{"compound": "Mg2Ba3As4(100) slab", "space_group": "C2/m", "system": "terminated by a half layer of Ba over Mg and, on the other side, terminated by a half layer of Ba over As", "method": "r²SCAN+rVV10", "mean surface energy [J/m²]": 0.82, "mean tensile surface stress averaged over directions [N/m]": 0.2}
{"compound": "FeMn2Ge3(110) slab", "space_group": "Cmmm", "system": "terminated by MnGe over Ge and, on the other side, terminated by Ge over MnFe", "method": "r²SCAN", "mean surface energy [J/m²]": 1.32, "mean tensile surface stress averaged over directions [N/m]": 0.1}
{"compound": "Nb3AsTe3(11-20) slab", "space_group": "P63/m", "system": "terminated by Te (out of NbTe2) over Nb and, on the other side, terminated by Te over Nb, NbTe (out of NbTe2) and NbTe2", "method": "r²SCAN", "mean surface energy [J/m²]": 0.91, "mean tensile surface stress averaged over directions [N/m]": 0.5}
{"compound": "Pt7Mn(110) slab", "space_group": "Fm-3m", "system": "terminated by 4 Pt over MnPt3 and, on the other side, terminated by MnPt3 over 4 Pt", "method": "r²SCAN", "mean surface energy [J/m²]": 2.09, "mean tensile surface stress averaged over directions [N/m]": 2.2}
{"compound": "MgZnSe2", "space_group": "P3m1", "system": "(10-12) surface, ending in half a plane of Mg over Se", "method": "r²SCAN+rVV10", "mean surface energy [J/m²]": 0.72, "filled surface states above valence top [eV]": 0.53, "mean tensile surface stress averaged over directions [N/m]": 0.4}
{"compound": "SrLaGa3", "space_group": "Cmcm", "system": "(130) surface, ending in Ga over Ga and Sr and, on the other side, ending in La over Ga", "method": "r²SCAN", "mean surface energy [J/m²]": 1.13, "mean tensile surface stress averaged over directions [N/m]": -0.2}
{"compound": "Ag2Sr2SbP(10-10) slab", "space_group": "P-6m2", "system": "terminated by Ag (out of AgSb) over P (out of AgP) and 2 Sr and, on the other side, terminated by Ag (out of AgP) over Sb (out of AgSb) and 2 Sr", "method": "r²SCAN+rVV10", "mean surface energy [J/m²]": 0.90, "mean tensile surface stress averaged over directions [N/m]": 0.3}
{"compound": "Co2Sc(100) slab", "space_group": "Fd-3m", "system": "terminated by Sc over 2 Co and, on the other side, terminated by 2 Co over Sc", "method": "r²SCAN", "mean surface energy [J/m²]": 2.19, "mean tensile surface stress averaged over directions [N/m]": 2.2}
{"compound": "antiperovskite Mn3IrN", "space_group": "Pm-3m", "system": "(111) surface, ending in half a plane of N over Mn3Ir", "method": "r²SCAN", "mean surface energy [J/m²]": 2.05, "mean tensile surface stress averaged over directions [N/m]": 0.9}
{"compound": "AlInAg2Te4(110) slab", "space_group": "I-4", "system": "terminated by AgAlTe2 over Te and, on the other side, terminated by Te over AgIn", "method": "r²SCAN+rVV10", "mean surface energy [J/m²]": 0.41, "mean tensile surface stress averaged over directions [N/m]": 0.6}
{"compound": "Ni2MgSb(100) slab", "space_group": "Fm-3m", "system": "terminated by 2 Ni over MgSb and, on the other side, terminated by MgSb over 2 Ni", "method": "r²SCAN", "mean surface energy [J/m²]": 1.24, "mean tensile surface stress averaged over directions [N/m]": 0.6}
{"compound": "HgCu2SiSe4(101) slab", "space_group": "I-42m", "system": "terminated by a half layer of Hg over Se", "method": "r²SCAN", "mean surface energy [J/m²]": 0.37, "mean tensile surface stress averaged over directions [N/m]": -0.2}
{"compound": "V6CuO15(011) slab", "space_group": "P-1", "system": "terminated by 2 O over Cu", "method": "r²SCAN", "mean surface energy [J/m²]": 0.30, "mean tensile surface stress averaged over directions [N/m]": 1.2}
{"compound": "PtSbSe(111) slab", "space_group": "P213", "system": "terminated by a half layer of Se over Sb and, on the other side, terminated by a half layer of Se over 3 Sb", "method": "r²SCAN", "mean surface energy [J/m²]": 0.76, "mean tensile surface stress averaged over directions [N/m]": 1.8}
{"compound": "pentaniobium trisilicide(101) slab", "space_group": "I4/mcm", "system": "terminated by Si over Nb and, on the other side, terminated by Nb over Si", "method": "r²SCAN", "mean surface energy [J/m²]": 2.67, "mean tensile surface stress averaged over directions [N/m]": 2.2}
{"compound": "Ru2Ba3O7(103) slab", "space_group": "I4/mmm", "system": "terminated by O over Ba and RuO and, on the other side, terminated by O over RuO", "method": "r²SCAN", "mean surface energy [J/m²]": 1.24, "mean tensile surface stress averaged over directions [N/m]": 0.4}
{"compound": "Rh3Sc3GeAs2(0001) slab", "space_group": "P-62m", "system": "terminated by Sc3Ge over Rh3As2 and, on the other side, terminated by Rh3As2 over Sc3Ge", "method": "r²SCAN", "mean surface energy [J/m²]": 2.02, "mean tensile surface stress averaged over directions [N/m]": 2.1}
{"compound": "Ir5TiMg2B2(110) slab", "space_group": "P4/mbm", "system": "terminated by B over MgIr2 and, on the other side, terminated by 2 Ir over Mg2Ir2B2", "method": "r²SCAN", "mean surface energy [J/m²]": 2.53, "mean tensile surface stress averaged over directions [N/m]": 0.9}
{"compound": "Ni2La3P2N3(101) slab", "space_group": "I4/mmm", "system": "terminated by a half layer of La over N and La and, on the other side, terminated by a half layer of La over Ni", "method": "r²SCAN", "mean surface energy [J/m²]": 1.54, "mean tensile surface stress averaged over directions [N/m]": 0.4}
{"compound": "ErPdZn", "space_group": "P-62m", "system": "(11-21) surface, ending in PdZn over Er and, on the other side, ending in 2 Pd over 2 Er", "method": "r²SCAN", "mean surface energy [J/m²]": 1.22, "mean tensile surface stress averaged over directions [N/m]": 0.8}
{"compound": "barium gallate(010) slab", "space_group": "Cmc21", "system": "terminated by O over 2 Ga and, on the other side, terminated by Ba over BaO2", "method": "r²SCAN", "mean surface energy [J/m²]": 1.19, "filled surface states above valence top [eV]": 0.51, "empty surface states below conduction bottom [eV]": 0.29, "mean tensile surface stress averaged over directions [N/m]": -0.1}
{"compound": "Pr3InO", "space_group": "Pm-3m", "system": "(111) surface, ending in Pr3In over O and, on the other side, ending in O over Pr3In", "method": "r²SCAN", "mean surface energy [J/m²]": 1.13, "mean tensile surface stress averaged over directions [N/m]": 0.5}
{"compound": "cubic Ir2CuS4(110) slab", "system": "terminated by S over Ir and, on the other side, terminated by CuIrS2 over S", "method": "r²SCAN", "mean surface energy [J/m²]": 1.10, "mean tensile surface stress averaged over directions [N/m]": 0.6}
{"compound": "Ir4Sc5Si10(210) slab", "space_group": "P4/mbm", "system": "terminated by Si over a half layer of Si, Si (out of ScSi), ScIr (out of ScIr2), Si, Sc (out of ScSi), ScSi, a half layer of Si and Ir2Si and, on the other side, terminated by Si over a half layer of Si, Si (out of ScSi), Ir (out of ScIr2), Si, Sc (out of ScSi), ScSi, a half layer of Si and Ir2Si", "method": "r²SCAN", "mean surface energy [J/m²]": 1.71, "mean tensile surface stress averaged over directions [N/m]": 1.9}